Computed values

## FeNaSe2 (space group P1, #1)
r2SCAN+rVV10 results
conventional cell volume: 383.8 Å³
number of formula units Z: 4

## O2Si (space group I4/m, #87)
PBEsol results
conventional cell volume: 228.2 Å³
number of formula units Z: 8

## wurtzite-derived N3PZn2
r2SCAN results
conventional cell volume (24 atoms): 250.6 Å³
volume per atom: 10.44 Å³

## BeO (space group F-43m, #216)
mBEEF results
conventional cell volume: 54.80 Å³
number of atoms in the cell: 8
volume per atom: 6.850 Å³

## Ta2Mo2GeSi (space group P4mm)
r2SCAN results
conventional cell volume: 95.35 Å³
number of formula units Z: 1
volume per atom: 15.89 Å³

## Na2MgMnO4 (space group P2/c)
r2SCAN+U results
conventional cell volume (Z = 2): 162.1 Å³
volume per atom: 10.13 Å³

## O6TaTeTl (space group P312, #149)
HSE06 results
conventional cell volume (9 atoms): 153.8 Å³

## IrTe5 (space group C2/m, #12)
r2SCAN results
conventional cell volume (12 atoms): 346.2 Å³

## AcLaS3SeTl2 (space group Pm, #6)
SG4 results
conventional cell volume (Z = 1): 237.2 Å³
volume per atom: 29.65 Å³

## LaO2Rb (space group R-3m, #166)
PBE results
conventional cell volume (hexagonal axes): 242.0 Å³
number of formula units Z: 3

## AlAu6Mg (space group Fm-3m, #225)
r2SCAN results
conventional cell volume: 544.4 Å³
number of atoms in the cell: 32

## GdNdO2 (space group R-3m, #166)
PET-OMat-S (machine-learned potential) results
conventional cell volume (hexagonal axes, Z = 3): 186.9 Å³

## Ga2InP2Sb (space group P3m1, #156)
r2SCAN results
conventional cell volume (6 atoms): 149.0 Å³

## AgInSe2 (space group P42/m, #84)
SevenNet-0 (machine-learned potential) results
conventional cell volume: 318.3 Å³
number of atoms in the cell: 8
volume per atom: 39.78 Å³

## CoAg24Sn7 (space group Imm2)
r2SCAN results
conventional cell volume (Z = 2): 1183 Å³

## F7LaPb2 (space group Cm, #8)
r2SCAN results
conventional cell volume: 1570 Å³
number of formula units Z: 10

## B2 InRh
r2SCAN results
conventional cell volume (Z = 1): 33.06 Å³

## Nb3W3Mo3Mn2Fe (space group Imm2)
SevenNet-0 (machine-learned potential) results
conventional cell volume (24 atoms): 368.4 Å³

## As3Cd2SbSn2 (space group C2, #5)
r2SCAN+rVV10 results
conventional cell volume: 472.2 Å³
number of formula units Z: 2
volume per atom: 29.51 Å³

## Co2H4Zr (space group I41/a, #88)
PBE results
conventional cell volume (Z = 4): 212.5 Å³
volume per atom: 7.589 Å³

## LaBiAl2O6 (space group I-42m)
CHGNet 0.3.0 (machine-learned potential) results
conventional cell volume (Z = 2): 222.2 Å³

## delta-HfN
PBE results
conventional cell volume (Z = 4): 93.21 Å³

## W2S3Se (space group P2/m)
optB88-vdW results
conventional cell volume: 230.1 Å³
number of formula units Z: 2
volume per atom: 19.17 Å³

## PtTe4Ti2 (space group P21/m, #11)
r2SCAN+rVV10 results
conventional cell volume: 730.8 Å³
number of formula units Z: 4